crystal; symmetry; functional; result
Cl6CuLiPd2; P-1; r2SCAN+rVV10; "cell volume V 206.7 Å³; number of formula units Z 1"
InPt2W; P4/mmm; LDA; "unit cell volume 63.47 Å³; number of atoms in the cell 4"
CaS2; C2/c; LDA; volume of the unit cell (Z = 4) 248.0 Å³
La3BiO6; R-3; r²SCAN; cell volume (hexagonal axes, 60 atoms) 1088 Å³
YGaN2; R-3m; GGA-PBEsol; "unit cell volume (hexagonal axes, Z = 3) 141.7 Å³; volume per atom 11.80 Å³"
Mn4S3Se; P-6m2; r²SCAN; "unit cell volume 141.6 Å³; number of formula units Z 1"
AlCW2; P6_3/mmc; r²SCAN; "cell volume 105.1 Å³; number of atoms in the cell 8"
CdSnO3 (cadmium metastannate); C2/m; GGA-PBE; volume of the unit cell (20 atoms) 291.9 Å³
AsB5P3Sb; R3m; r2SCAN+rVV10; "conventional cell volume (hexagonal axes, Z = 3) 397.3 Å³; volume per atom 13.24 Å³"
Cd2ZrF8; I-42m; r²SCAN; unit cell volume (Z = 2) 295.2 Å³
CuRu2; P6_3/mmc; AM05; unit cell volume (Z = 2) 77.25 Å³
Ba4Mo2O7S; C2/m; GGA-PBEsol; "volume of the unit cell 459.2 Å³; number of formula units Z 2"
HfSi6W2; C222; r²SCAN; "unit-cell volume 254.4 Å³; number of atoms in the cell 18"
AuSScSe; P3m1; r²SCAN; "cell volume V (Z = 1) 88.80 Å³; volume per atom 22.20 Å³"
Pd6ScSi4; P-6m2; r²SCAN; "cell volume 164.3 Å³; number of formula units Z 1"
Li2O6OsTa; R3; GGA-PBE; "unit-cell volume (hexagonal axes) 317.8 Å³; number of formula units Z 3; volume per atom 10.59 Å³"